First-principles data

## Ag2ZnSiTe4 [I-4], temperature: 300
Boltzmann equation in PET-OMat, on a structure that the potential relaxed and DFT didn't results
average lattice thermal conductivity at 300 K from the Boltzmann transport equation with a machine-learned potential: 1.03 W/m·K
highest principal lattice thermal conductivity at 300 K from the Peierls–Boltzmann equation with a machine-learned force field: 1.04 W/m·K
phonon thermal conductivity κ_ph in the direction where it is lowest, from the Boltzmann equation with an ML potential at 300 K: 1.03 W/m·K
max-to-min anisotropy ratio of the phonon thermal conductivity at 300 K from BTE calculations with a machine-learned force field: 1.01
isotopically pure mean κ_L at 300 K (MLIP, BTE): 1.05 W/m·K
mean relative phonon linewidth at 300 K (BTE, machine-learning potential): 4.68 %

## Sn5Te6 [R-3m, #166], temperature: 300
Boltzmann equation in PET-MAD, on a structure that the potential relaxed and DFT didn't results
remark: without scattering by electrons; metallic, and in good metals electrons carry most of the heat; the lattice part leaves out scattering by electrons, so may be too high
average lattice thermal conductivity at 300 K from the Boltzmann transport equation with a machine-learned potential: 1.50 W/m·K
isotopically pure mean κ_L at 300 K (MLIP, BTE): 1.52 W/m·K

## delafossite YCuO2 [R-3m, #166], temperature: 300
Boltzmann equation in PET-MAD, on a structure that the potential relaxed and DFT didn't results
average lattice thermal conductivity at 300 K from the Boltzmann transport equation with a machine-learned potential: 21.27 W/m·K
highest principal lattice thermal conductivity at 300 K from the Peierls–Boltzmann equation with a machine-learned force field: 24.97 W/m·K
phonon thermal conductivity κ_ph in the direction where it is lowest, from the Boltzmann equation with an ML potential at 300 K: 19.42 W/m·K
max-to-min anisotropy ratio of the phonon thermal conductivity at 300 K from BTE calculations with a machine-learned force field: 1.29
isotopically pure mean κ_L at 300 K (MLIP, BTE): 21.48 W/m·K
mean relative phonon linewidth at 300 K (BTE, machine-learning potential): 1.66 %

## Be4Sc2CO2N2 [I4/mmm, #139], temperature: 300
Boltzmann equation in PET-MAD, on a structure that the potential relaxed and DFT didn't results
average lattice thermal conductivity at 300 K from the Boltzmann transport equation with a machine-learned potential: 27.79 W/m·K
highest principal lattice thermal conductivity at 300 K from the Peierls–Boltzmann equation with a machine-learned force field: 35.98 W/m·K
phonon thermal conductivity κ_ph in the direction where it is lowest, from the Boltzmann equation with an ML potential at 300 K: 11.41 W/m·K
max-to-min anisotropy ratio of the phonon thermal conductivity at 300 K from BTE calculations with a machine-learned force field: 3.15
isotopically pure mean κ_L at 300 K (MLIP, BTE): 27.85 W/m·K
mean relative phonon linewidth at 300 K (BTE, machine-learning potential): 1.06 %

## LaMoN3 [C2/c, #15], temperature: 300
Boltzmann equation in PET-MAD, on a structure that the potential relaxed and DFT didn't results
average lattice thermal conductivity at 300 K from the Boltzmann transport equation with a machine-learned potential: 2.82 W/m·K
highest principal lattice thermal conductivity at 300 K from the Peierls–Boltzmann equation with a machine-learned force field: 3.74 W/m·K
phonon thermal conductivity κ_ph in the direction where it is lowest, from the Boltzmann equation with an ML potential at 300 K: 2.24 W/m·K
max-to-min anisotropy ratio of the phonon thermal conductivity at 300 K from BTE calculations with a machine-learned force field: 1.67
isotopically pure mean κ_L at 300 K (MLIP, BTE): 2.83 W/m·K
mean relative phonon linewidth at 300 K (BTE, machine-learning potential): 2.43 %

## K3CuO4 [P2/c, #13], temperature: 300
Boltzmann equation in PET-MAD, on a structure that the potential relaxed and DFT didn't results
average lattice thermal conductivity at 300 K from the Boltzmann transport equation with a machine-learned potential: 1.38 W/m·K
highest principal lattice thermal conductivity at 300 K from the Peierls–Boltzmann equation with a machine-learned force field: 1.71 W/m·K
phonon thermal conductivity κ_ph in the direction where it is lowest, from the Boltzmann equation with an ML potential at 300 K: 1.20 W/m·K
max-to-min anisotropy ratio of the phonon thermal conductivity at 300 K from BTE calculations with a machine-learned force field: 1.42
isotopically pure mean κ_L at 300 K (MLIP, BTE): 1.38 W/m·K
mean relative phonon linewidth at 300 K (BTE, machine-learning potential): 6.33 %

## thorium ditelluride [P-3m1, #164], temperature: 300
Boltzmann equation in PET-MAD, on a structure that the potential relaxed and DFT didn't results
average lattice thermal conductivity at 300 K from the Boltzmann transport equation with a machine-learned potential: 6.20 W/m·K
highest principal lattice thermal conductivity at 300 K from the Peierls–Boltzmann equation with a machine-learned force field: 9.04 W/m·K
phonon thermal conductivity κ_ph in the direction where it is lowest, from the Boltzmann equation with an ML potential at 300 K: 0.52 W/m·K
max-to-min anisotropy ratio of the phonon thermal conductivity at 300 K from BTE calculations with a machine-learned force field: 17.44
isotopically pure mean κ_L at 300 K (MLIP, BTE): 6.27 W/m·K
mean relative phonon linewidth at 300 K (BTE, machine-learning potential): 0.99 %

## CaMg3SiN4 [I41/a, #88], temperature: 300
Boltzmann equation in PET-MAD, on a structure that the potential relaxed and DFT didn't results
average lattice thermal conductivity at 300 K from the Boltzmann transport equation with a machine-learned potential: 4.32 W/m·K
highest principal lattice thermal conductivity at 300 K from the Peierls–Boltzmann equation with a machine-learned force field: 4.41 W/m·K
phonon thermal conductivity κ_ph in the direction where it is lowest, from the Boltzmann equation with an ML potential at 300 K: 4.15 W/m·K
max-to-min anisotropy ratio of the phonon thermal conductivity at 300 K from BTE calculations with a machine-learned force field: 1.06
isotopically pure mean κ_L at 300 K (MLIP, BTE): 4.36 W/m·K
mean relative phonon linewidth at 300 K (BTE, machine-learning potential): 1.50 %